Computed values

We ran r2SCAN on Co2PdPt3 [P4/mmm] and found that its compression modulus is 230 GPa.

We ran r2SCAN+rVV10 on Co(NH3)6(SeCN)Cl2 [C2/m] and found that its H 1s orbital occupancy per atom is 0.5, its occupied H 1s band centre relative to the VBM is -7.13 eV, its Se 4p orbital occupancy per atom is 4.4, its occupied Se 4p band centre relative to the VBM is -1.29 eV, its Cl 3p orbital occupancy per atom is 5.7 and its occupied Cl 3p band centre relative to the VBM is -1.32 eV.

We ran HSE06 on CuSiY [P4/nmm] and found that its wavenumber of the lowest-lying optical phonon at the Brillouin zone centre (negative if imaginary) is 123.9 cm⁻¹.

We ran r2SCAN+rVV10 with HSE06 band edges on the rhombohedral Al2O3(01-12)/SnSe(100) (Pnma) interface, coincidence cell 2 and found that its valence band offset ΔEv (positive if lower in SnSe) is -3.62 eV and its conduction band offset ΔEc (positive if lower in SnSe) is 3.59 eV.

As measured, O2Ti (rutile, P42/mnm) has a bulk modulus of 215.5 GPa (adiabatic, ultrasonic). When brookite (O2Ti) is calculated with r2SCAN, the frequency-pressure slope of the highest phonon mode is 5.1 cm-1/GPa, the Grüneisen parameter of the highest-frequency mode is 1.29 and the modulus of volume elasticity is 216 GPa.

When Al3CuSc2 [Pmm2] is calculated with r2SCAN, the hyperbolic spectral bandwidth Δ(ħω) is 0.00 eV and the mean imaginary dielectric constant ε₂ due to interband transitions at wavelengths of 800 to 2500 nm is 32.

When cubic AuZn(111)/corundum-type Cr2O3(0001) is calculated with r2SCAN+rVV10 with HSE06 band edges (remark: this method failed a lab check: a barrier's change between two metals on one substrate), the electron injection barrier is 1.94 eV and the hole injection barrier is 2.60 eV.

We ran r2SCAN on C2InSiTa4 [P-6m2] and found that its rigidity modulus is 102 GPa, its elastic modulus (E) is 262 GPa, its lateral contraction ratio ν is 0.29, its mass density is 12.6 g/cm^3, its bulk modulus is 204 GPa and its universal elastic anisotropy (AU) is 0.92.

When TaV2Se4S2 [P3m1] is calculated with HSE06, the calculated band-gap energy is 0.00 eV.

We ran r2SCAN with HSE06 band edges on Ni2Si on Si(111), with segregated Ga (remark: this method failed its lab check) and found that its electron injection barrier is 0.42 eV and its hole injection barrier is 0.70 eV.

We ran r2SCAN+U on trirutile O6V2W (at 300 K) and found that its median mean free path of heat carriers is 32 nm, its median group velocity of heat-carrying phonons is 3.5 km s⁻¹ and its median heat-carrier lifetime is 8.3 ps.

We ran r2SCAN on Nd2NiB10 [Pbam] and found that its unscreened plasma frequency is 3.08 eV, its rms Fermi velocity ⟨v_F²⟩^(1/2) is 4.75 ×10⁵ m/s, its interconnect figure of merit ρλ is 26.8 ×10⁻¹⁶ Ω m², its ħω_p,min is 2.64 eV, its largest principal plasma frequency is 3.29 eV and its best-axis ρλ is 23.3 ×10⁻¹⁶ Ω m².